monoclinic HfO2, strontium-lutetium pair (Sr_Hf–Lu_Hf) / HSE06 hybrid DFT (remark: the host may rearrange around Lu_Hf–Sr_Hf(+2)) / magnetic moment (q = +2): 3 μ_B
CdZrAg (space group P63/mmc) / HSE06 hybrid DFT / bulk modulus B_0: 92 GPa
SrRu2P2 (101) (space group I4/mmm), P-terminated, with Ru beneath / r2SCAN meta-GGA / γ_surf: 1.56 J m⁻²
ZrSi2(021) (Cmcm)/AlInP2(112) (P-4m2) [zincblende (110)] interface / r2SCAN+rVV10 (remark: this method failed a lab check: work of separation) / work of interfacial separation: 1.33 J m⁻²
AlF3 (space group P4/nmm) / r2SCAN shifted to the HSE06 gap / energy at which direct absorption first reaches 1 per micrometre: 10.79 eV / calculated absorption onset relative to the band gap: 0.76 eV / energy at which direct absorption first reaches 10 per micrometre: 11.28 eV / direct absorption coefficient at 589 nm: 0.00 per μm / ideal PCE at 0.5 μm absorber thickness (direct transitions only): 0.0 %
YScZn2Sn2 (space group P6_3/mmc) / r2SCAN meta-GGA / Drude plasma frequency: 2.26 eV / rms band velocity at the Fermi level: 4.97 ×10⁵ m/s / ρ_0λ product: 48.9 ×10⁻¹⁶ Ω m² / min. plasma freq.: 1.75 eV / plasma frequency along the direction where it is highest: 2.47 eV / resistivity × MFP along the best axis: 41.6 ×10⁻¹⁶ Ω m²
Nb3VMo2Si4 (space group Amm2) / vdW-DF (remark: doubtful: it includes the strain energy of another functional's geometry) / ΔE_f: -0.35 eV atom⁻¹
Hf4Zr3N8 (space group C2/m) / HSE06 hybrid DFT / density of states within about 0.4 eV of the Fermi energy: 0.169 states/eV per atom
ordered FeCl0.5I2.5 (space group Amm2) / r2SCAN+rVV10 / density of states within about 0.2 eV of the Fermi energy: 0.813 states/eV per atom / spin polarisation near the Fermi level: 32.34 % / largest local spin magnetic moment μ_spin: 3.572 μ_B
Zr2Rh3Pt3 (space group Pmmm) / r2SCAN meta-GGA / unscreened free-carrier plasma energy ħω_p: 5.00 eV / lowest principal unscreened plasma frequency: 4.69 eV / energy of the lowest-lying plasmon: 12.99 eV / solar absorptance of an opaque sample: 43 % / visible light transmission (VLT) through a 10 nm film: 15 % / hyperbolic bandwidth: 0.00 eV
Cs4LiAg3Ti2Te8 (space group C2) / PET-MAD-S 1.6 (machine-learned potential) / V/N: 36.2 Å³ per atom
Ca2Ir2Zn3 (space group C2/m) / r2SCAN meta-GGA / Ir–Zn nearest-neighbor distance: 2.53 Å / Ca–Ir nearest-neighbor distance: 2.91 Å
GeSiTe3 (space group R3), temperature: 300, mass of: Te, mass: 8.0 / Boltzmann equation in r2SCAN+rVV10, with Te's mass set to 8 / off-diagonal share of the phonon thermal conductivity at 300 K from r2SCAN Boltzmann transport with one atomic species assigned a different mass: 5.00 % / 4-phonon to total scattering rate ratio τ_4ph⁻¹/τ_tot⁻¹ for heat-carrying modes with one element's mass rescaled (phonon BTE, r2SCAN, 300 K): 11.0 % / phonon mean free path at 50% cumulative lattice thermal conductivity at 300 K (BTE, r2SCAN, one element's mass changed): 58.0 nm / BTE-calculated LTC along the a axis at 300 K using r2SCAN with one element assigned a different mass: 2.71 W/m·K / b-axis lattice thermal conductivity at 300 K (BTE, r2SCAN) with the atomic mass of one element changed: 2.71 W/m·K / r²SCAN Boltzmann transport lattice thermal conductivity κ_lat along c at 300 K with an artificial mass for one element: 1.31 W/m·K
SnZr gate on a-Al2O3 / r2SCAN meta-GGA (remark: a learned potential made the glass) / work function of the separated electrode: 3.92 eV / work of separation W_sep without relaxation: 0.979 J m⁻²
Li3Sc2NpS6 (space group C2/m) / r2SCAN shifted to the HSE06 gap / calculated absorption onset relative to the band gap: 0.15 eV / energy at which direct absorption first reaches 10 per micrometre: 2.03 eV / direct absorption coefficient at 589 nm: 12 per μm / ideal PCE at 0.5 μm absorber thickness (direct transitions only): 26.0 %
La2PdGa8 (space group P4/mmm) / r2SCAN meta-GGA / ΔE_f: -0.50 eV atom⁻¹
Sn2S2SeTe (space group P3m1), in the unit cell of Zr2S2SeTe / r2SCAN+rVV10 / average nearest-neighbour interatomic distance: 2.669 Å / average distance from the Sn site to its first coordination shell: 2.638 Å
ScZn2Al3 (space group P6/mmm) / AM05 / density of states within about 0.2 eV of the Fermi energy: 0.461 states/eV per atom
BiNbO4 (space group Pbcn) / DFT (PBEsol) / lowest optical phonon frequency at Γ (imaginary shown as negative): 34.48 cm⁻¹ / mean high-frequency relative permittivity: 6.351 / isotropically averaged refractive index n(λ → ∞): 2.520
Hf4AlC2N (space group P63/mmc) / r2SCAN meta-GGA / maximum ρλ over the transport axes: 24.5 ×10⁻¹⁶ Ω m²
Li3Al(BO3)2 (space group P-1) / r2SCAN meta-GGA / 1D u_rms(Li) at 298 K: 0.113 Å / 1D u_rms(Al) at 298 K: 0.077 Å / 1D u_rms(B) at 298 K: 0.080 Å / 1D u_rms(O) at 298 K: 0.093 Å
Cs2RbKHf2Mo2N8 (101) (space group P2_1) / r2SCAN meta-GGA / valence band maximum below the vacuum level: 3.23 eV
Nb2CS (space group P4/nmm) / the learned potential PET-MAD, at its own relaxed structure and not DFT's / volume V after geometry optimisation with a machine-learned force field: 14.30 Å³ per atom / MLIP formation energy (MLIP-relaxed structures): -0.872 eV atom⁻¹ / energy relative to competing phases from a machine-learning potential at its own optimized geometries: 86 meV per atom
SrAgF4 (space group I4/mcm), 300 K / r2SCAN meta-GGA / lattice thermal conductivity along the a axis within a single 100 nm grain: 2.0 W/m·K / b-axis κ_ph within one 100 nm crystallite: 2.0 W/m·K / κ_L ∥ c (within one 100 nm grain): 2.6 W/m·K